Simulation summary

Task: estimate the r2SCAN result for SrBa2Ge12O27 in C2, No. 5.
Answer: energy above hull 1 meV/atom, cohesive energy 5.16 eV/atom and density 5.02 g/cm³

Q: What does PET-OMat-S (machine-learned potential) give for PbSr2 in Fm-3m, No. 225?
A: The lowest optical phonon at the zone centre (negative if imaginary) is 85.19 cm⁻¹, the mean lattice thermal conductivity at 300 K is 2.144 W/(m K) and the mean lattice thermal conductivity at 300 K with a single isotope of each element is 2.149 W/(m K).

Task: estimate the r2SCAN result for MgBiKF6 in P-31c, No. 163.
Answer: distance to the next valence band 0.00 eV

Q: What does r2SCAN give for AlPS3Se in P1, No. 1 (biaxially strained by +0.8% in the (001) plane)?
A: The lowest optical phonon at the zone centre (negative if imaginary) is 82.26 cm⁻¹, the mean electronic relative permittivity is 4.958 and the long-wavelength refractive index (mean over directions) is 2.227.